First-principles data

Ca4Nb2O9 (space group P21/c) | r²SCAN | electron effective mass at 17° from the a axis: 1.1 m_0 | effective electron mass in the b direction: 1.9 m_0 | effective mass of electrons at an angle of 17° to the normal of the ab plane: 2.1 m_0
Hf₂CuZn₁₆ (space group R3m) | r²SCAN | atomic volume: 14.4 Å³ per atom